First-principles data

With rMGGAC, we obtain for Ag3SiF7 (space group Cm) a calculated VBM–CBM gap of 1.61 eV.
With HSE06, we obtain for a neutral Ta vacancy in PdTa2Te6 (space group C2/m) (27-atom cell) an electronic DOS in a window of about ±0.4 eV centered on the Fermi energy of 0.297 states/eV per atom.
Calculations on P-4m2 AlGaAs2(112) [zincblende (110)] on P41212 MgAs4(100) with r²SCAN+rVV10 yield a work of interfacial separation of 0.80 J m-2, a minimum atom–atom distance between film and substrate of 2.40 Å and an interface dipole potential of 0.26 eV.
Calculations on ZrRh2Ag (space group P4/mmm) with r2SCAN yield a Zr 4d PDOS per atom integrated over occupied states of 2.9, a centre of gravity of the occupied Zr 4d states with respect to the Fermi energy of -2.70 eV, a Rh 4d PDOS per atom integrated over occupied states of 8.4, a centre of gravity of the occupied Rh 4d states with respect to the Fermi energy of -2.05 eV, an Ag 4d PDOS per atom integrated over occupied states of 9.7 and a centre of gravity of the occupied Ag 4d states with respect to the Fermi energy of -4.97 eV.
With r2SCAN, we obtain for Y2ZnGa3 (space group Pmm2) a principal EFG component Vzz at the Zn site of 5.04 ×10²¹ V/m², a ηQ(Zn) of 0.16, a magnitude of the Zn quadrupole coupling constant of 14.9 MHz and a highest Zn NQR frequency of 4.44 MHz.
Calculations on V_Ru⁰ in Mo3Ru2Ni (space group P-6m2) (periodic cell with 54 atoms) with r2SCAN yield a mean outward displacement of first-shell atoms from the defect site of -0.009 Å and a maximum atomic displacement in the host lattice of 0.062 Å.
With r²SCAN+rVV10, we obtain for V_P⁰ in SrP (space group P-62m) (lattice site 2e, (x, y, z) = (0, 0, 0.31), at the P-rich chemical potential) a formation energy of the unrelaxed defect of 2.70 eV.
With r²SCAN with hybrid band edges, we obtain for the a-Nb0.5Sc0.5O1.22N0.52–GaN interface (remark: a learned potential made the glass; this method failed a lab check: barrier for electrons) a conduction band discontinuity (insulator minus the semiconductor) of 0.593 eV.
Calculations on Ba2NbO(PO4)2F (space group P21) with r2SCAN yield a minimum P–O interatomic distance of 1.51 Å, a minimum Nb–O interatomic distance of 1.76 Å, a minimum Nb–F interatomic distance of 2.12 Å and a minimum Ba–O interatomic distance of 2.64 Å.
Calculations on CrMn (space group Pm-3m) with r2SCAN yield an average Bader volume of Cr of 13.7 Å3 and an average Bader volume of Mn of 14.5 Å3.
Calculations on ordered NbTe1.25S0.75 (space group Cm) with r²SCAN+D3(BJ) yield a V/N of 24.5 Å³/atom.
With r²SCAN+U, we obtain for RbCuFe(PO4)2 (space group P21/c) a pressure coefficient of the band gap dE_g/dP of -0.3 meV/GPa, a calculated band gap volume deformation potential of 0.02 eV, a calculated rate of change of the minimum vertical gap with the natural logarithm of volume of 0.10 eV, a volume scaling exponent of the magnetic moment of 0.03 and an inverse volume compressibility of 77.8 GPa.
With r²SCAN+rVV10 shifted to the HSE06 gap, we obtain for Li2InPaBr8 (space group P2/m) a calculated E_onset − Eg of 0.31 eV, a threshold energy for direct absorption of 10 per micrometer of 3.59 eV, a direct absorption coefficient at 589 nm of 9.0 per μm and a maximum theoretical PV efficiency for a 0.5-micrometer-thick absorber (direct absorption only) of 22.1 %.
Calculations on Ge2N2O (space group Cmc21) (+2.25% shear strain between [100] and [010]) with r2SCAN yield an orientationally averaged effective hole mass (harmonic average) of 1.405 mₑ, a strain energy per atom of 0.952 meV per atom and a shear stress of 1.029 GPa.
With r2SCAN, we obtain for BaVPO6 (space group P312) a lowest zone-center optical phonon frequency (negative if imaginary) of -104.1 1/cm, an average high-frequency dielectric constant of 4.303 and a direction-averaged n(0) of 2.074.
With r2SCAN, we obtain for η-Ti3N2 (space group R-3m) a C11 of 439 GPa, a C12 of 95.6 GPa, a C13 of 116 GPa, a C33 of 443 GPa, a C44 of 105 GPa and a C14 of -34.8 GPa.
Calculations on a film of ScAl3(111) on MgTiO3(0001) with r²SCAN+rVV10 yield a minimum atom–atom distance between film and substrate of 1.87 Å and an interface dipole potential of 1.90 eV.
With PET-OMat-S (machine-learned potential), we obtain for In2GaAsSb2 (space group Cm) a lowest zone-center optical phonon frequency (negative if imaginary) of 34.61 1/cm.
With PET-OMat-S (machine-learned potential), we obtain for Mn3AsTe4 (space group I-42m) (remark: not the ground state) a Voigt–Reuss–Hill shear modulus of 10.12 GPa, a Young's modulus (Voigt–Reuss–Hill average) of 27.59 GPa, a C11 of 46.12 GPa, a C12 of 27.90 GPa, a C13 of 27.80 GPa and a C33 of 45.10 GPa.
With r²SCAN with HSE06 band edges, we obtain for Sb_Sn in Ag2BeSnS4 (space group I-4) (in the growth limit that most favours this defect) a defect formation energy E^f for a mid-gap Fermi level of 0.84 eV.
With r²SCAN+U, scaled to measurement, we obtain for Ca(BF4)2 (space group P21/c) a Mn²⁺ emission energy (r2SCAN+U) of 2.51 eV.
With r²SCAN with HSE06 band edges, we obtain for Sc on Ti's site in CaSc2TiO6 (space group R3) (remark: further charges may be stable) a transition level ε(0/-) measured from the VBM of 0.97 eV and a transition level ε(0/-) measured down from the CBM of 4.24 eV.
With r²SCAN+SOC, we obtain for hole-type charge carriers in Ba2VN3 (space group Cmce) a S (300 K, doping 1e+18 cm⁻³) of 562 μV K⁻¹, a S (300 K, doping 1e+19 cm⁻³) of 366 μV K⁻¹, a S (300 K, doping 1e+20 cm⁻³) of 182 μV K⁻¹ and a S (300 K, doping 1e+21 cm⁻³) of 84 μV K⁻¹.
With r²SCAN with HSE06 band edges, we obtain for O vacancy in NaVO2F2 (space group P21) (site 2a at 0.22 0.04 0.56, in the growth that favours it most) (remark: further charges may be stable) a defect formation energy E^f for a mid-gap Fermi level of -0.76 eV.